Calculated properties

Cu1 Ga3 Nd1 (I4mm) by r2SCAN meta-GGA -> real part of the dielectric function at 633 nm 0.90, imaginary permittivity ε″ at 633 nm 32
Bi1 Sb1 Te3 (P2/m), at 1.5 gigapascals by r2SCAN+D3(BJ) -> volume 32.5 Å³/atom
SiGe4C (P3m1) by DFT-LDA -> density of states within about 0.2 eV of the Fermi energy 0.090 states/eV per atom
interface between nickel disilicide and silicon(110), with Ca segregated at the interface by r2SCAN meta-GGA -> interfacial energy 0.62 J/m^2